{"formula": "eta-Mn3N2", "xc": "PBEsol+DMFT at 600 K with a fixed double counting", "magnetic ions' share of the states at the poorer edge of the gap by DMFT, taken as 0 if there is no gap or a wide band sets it [%]": 0.00}
{"formula": "Nd3Ni2Al5", "sg": "P4/mbm", "case": "double counting: fixed, bands: pbesol, kelvin: 600", "xc": "PBEsol+DMFT at 600 K with a fixed double counting", "remark": "4f levels left out", "magnetic ions' share of the states at the poorer edge of the gap by DMFT, taken as 0 if there is no gap or a wide band sets it [%]": 0.00}
{"formula": "Zr4CoPd4Pb4", "sg": "P-42m", "case": "double counting: fixed, bands: r2scan, kelvin: 600", "xc": "r²SCAN+DMFT at 600 K with a fixed double counting", "magnetic ions' share of the states at the poorer edge of the gap by DMFT, taken as 0 if there is no gap or a wide band sets it [%]": 0.00}
{"formula": "MgFe3O4", "sg": "P2/m", "case": "double counting: following, bands: pbesol, kelvin: 600", "xc": "PBEsol+DMFT at 600 K", "magnetic ions' share of the states at the poorer edge of the gap by DMFT, taken as 0 if there is no gap or a wide band sets it [%]": 0.00}
{"formula": "B2 MnZn", "sg": "Pm-3m", "xc": "PBEsol+DMFT at 600 K with a fixed double counting", "magnetic ions' share of the states at the poorer edge of the gap by DMFT, taken as 0 if there is no gap or a wide band sets it [%]": 0.00, "mean lasting moment of the Mn atoms by DMFT [μB]": 3.20}
{"formula": "KSr2RuNb2O9", "sg": "P2/m", "case": "double counting: following, bands: pbesol, kelvin: 600", "xc": "PBEsol+DMFT at 600 K", "magnetic ions' share of the states at the poorer edge of the gap by DMFT, taken as 0 if there is no gap or a wide band sets it [%]": 0.00}
{"formula": "TmCu3Ni4O12", "sg": "Im-3", "xc": "PBEsol+DMFT at 600 K", "remark": "4f levels left out", "magnetic ions' share of the states at the poorer edge of the gap by DMFT, taken as 0 if there is no gap or a wide band sets it [%]": 0.00}
{"formula": "Co5Ir3", "sg": "C2/c", "xc": "PBEsol+DMFT at 600 K with a fixed double counting", "magnetic ions' share of the states at the poorer edge of the gap by DMFT, taken as 0 if there is no gap or a wide band sets it [%]": 0.00}
{"formula": "Nb2Fe", "sg": "I4/mmm", "case": "double counting: fixed, bands: pbesol, kelvin: 600", "xc": "PBEsol+DMFT at 600 K with a fixed double counting", "magnetic ions' share of the states at the poorer edge of the gap by DMFT, taken as 0 if there is no gap or a wide band sets it [%]": 0.00}
{"formula": "NiScGa2S5", "sg": "P3m1", "case": "double counting: fixed, bands: pbesol, kelvin: 600", "xc": "PBEsol+DMFT at 600 K with a fixed double counting", "magnetic ions' share of the states at the poorer edge of the gap by DMFT, taken as 0 if there is no gap or a wide band sets it [%]": 0.00}
{"formula": "α′-NaV2O5", "case": "u: 10.5, double counting: following, bands: pbesol, kelvin: 600", "xc": "PBEsol+DMFT at 600 K with U = 10.5 eV", "magnetic ions' share of the states at the poorer edge of the gap by DMFT, taken as 0 if there is no gap or a wide band sets it [%]": 0.00}
{"formula": "LaFe9Si4", "sg": "I4/mcm", "xc": "r²SCAN+DMFT at 600 K with a fixed double counting", "magnetic ions' share of the states at the poorer edge of the gap by DMFT, taken as 0 if there is no gap or a wide band sets it [%]": 0.00, "mean lasting moment of the Fe atoms by DMFT [μB]": 0.83}
{"formula": "Cr6PdGa4", "sg": "P4/mmm", "case": "u: 4.9, double counting: fixed, bands: pbesol, kelvin: 600", "xc": "PBEsol+DMFT at 600 K with U = 4.9 eV and a fixed double counting", "magnetic ions' share of the states at the poorer edge of the gap by DMFT, taken as 0 if there is no gap or a wide band sets it [%]": 0.00}
{"formula": "ZrV3O9", "sg": "Cc", "xc": "r²SCAN+DMFT at 600 K", "magnetic ions' share of the states at the poorer edge of the gap by DMFT, taken as 0 if there is no gap or a wide band sets it [%]": 34}
{"formula": "HfTiFe3Ga", "sg": "R3m", "case": "j: 0.41, double counting: fixed, bands: r2scan, kelvin: 600", "xc": "r²SCAN+DMFT at 600 K with J = 0.41 eV and a fixed double counting", "magnetic ions' share of the states at the poorer edge of the gap by DMFT, taken as 0 if there is no gap or a wide band sets it [%]": 0.00}
{"formula": "La6Co5GeC5", "sg": "Pmmm", "case": "double counting: fixed, bands: pbesol, kelvin: 600", "xc": "PBEsol+DMFT at 600 K with a fixed double counting", "magnetic ions' share of the states at the poorer edge of the gap by DMFT, taken as 0 if there is no gap or a wide band sets it [%]": 0.00}